ordered In₀.₅Al₀.₅N [No. 156] by PBEsol -> unit-cell volume (4 atoms) 51.67 Å³
insizwaite (PtBi₂) by r2SCAN -> unit-cell volume 310.2 Å³, number of atoms in the cell 12
Mo₃C [No. 129] by PBEsol -> unit cell volume 102.2 Å³, number of atoms in the cell 8
Sc2Rh3In2 [R-3m] by r2SCAN -> conventional cell volume (hexagonal axes, 21 atoms) 383.2 Å³, volume per atom 18.25 Å³
Co₃Rh₅Zn₄B₄ [No. 1] by PET-OMat-S (machine-learned potential) -> unit cell volume 184.1 Å³, number of atoms in the cell 16
ScPd3H [Pm-3m] by r2SCAN -> volume of the conventional unit cell (Z = 1) 65.05 Å³
CaPt₃ZnAl [No. 10] by PBEsol -> unit cell volume 103.7 Å³, number of formula units Z 1
Hf4FeRu3 [Pmmm] by r2SCAN -> cell volume V (8 atoms) 132.4 Å³
In₂Ga₃As₃S₃ [No. 157] by r2SCAN -> unit cell volume 270.9 Å³, number of formula units Z 1
CaLaS₂ [No. 166] by rev-vdW-DF2 -> conventional cell volume (hexagonal axes, 12 atoms) 289.8 Å³
BaCuCrTe₃ [No. 11] by PBEsol -> unit cell volume 323.9 Å³, number of formula units Z 2, volume per atom 26.99 Å³
Cd3CTe [Pmmm] by PBE -> cell volume 117.0 Å³, number of formula units Z 1
Cs₂TiCl₄ [No. 62] by r²SCAN+U -> unit cell volume 1014 Å³, number of atoms in the cell 28
TmBi₂O₄Br [No. 123] by MACE-MPA-0 (machine-learned potential) -> unit cell volume (8 atoms) 140.3 Å³
zinc blende ZnO by RPBE -> unit cell volume 101.4 Å³, number of formula units Z 4
Ni₂AgGe [No. 123] by N12 (remark: doubtful: it relaxed to a cell whose proportions differ from the given one's by over 8%) -> unit cell volume (4 atoms) 51.38 Å³
Au₃Ag₄ [No. 71] by EAM (force field) -> volume of the conventional unit cell (14 atoms) 234.8 Å³
CdGa₂Br₂Cl₂ [No. 12] by r²SCAN+rVV10 -> unit cell volume (14 atoms) 387.1 Å³
ordered Sc₀.₄In₀.₄Al₀.₂N [No. 160] by PBE -> unit cell volume (hexagonal axes) 347.6 Å³, number of atoms in the cell 30
BeSiP₂ [No. 122] by HSE06 -> volume of the conventional unit cell (16 atoms) 265.3 Å³, volume per atom 16.58 Å³
Mo₃In [No. 223] by LDA -> volume of the conventional unit cell (8 atoms) 127.0 Å³
MgP2O6 [C2/m] by LDA -> volume of the unit cell 193.6 Å³, number of formula units Z 2
MgHfN₂ [No. 166] by PBEsol -> unit cell volume (hexagonal axes, 12 atoms) 132.5 Å³
MnSi₂ [No. 180] by r2SCAN -> conventional cell volume 103.2 Å³, number of formula units Z 3